Calculated properties

Rb3Na2CuF9 [P-3m1]; r2SCAN; transport spin polarization -77 %
monoclinic Cu₃NbO₁₆P₄ [Pm, monoclinic]; r2SCAN; transport spin polarization -100 %
rhombohedral CeO₁₀U₄ [R3̄m, rhombohedral]; r2SCAN+U; transport spin polarization 100 %
monoclinic Cl₆F₂Mn [C2/m, monoclinic]; r2SCAN+rVV10; transport spin polarization 7 %
tetragonal BaCoMnO₅Y [P4mm, tetragonal]; r2SCAN+U; transport spin polarization 9 %
tetragonal BaF₄O₄Pd₂Sr₃ [P4mm, tetragonal]; r2SCAN; transport spin polarization -14 %
monoclinic ClI₇Sc₃ [Cm, monoclinic]; r2SCAN+rVV10; transport spin polarization 100 %
Rb2Cr3MoF12 [C2/m]; r2SCAN+U; transport spin polarization 100 %